{"compound": "Ba4ZnSi3", "space_group": "Pmm2", "method": "DFT (r2SCAN)", "total spin moment [μB/formula unit]": 0.00}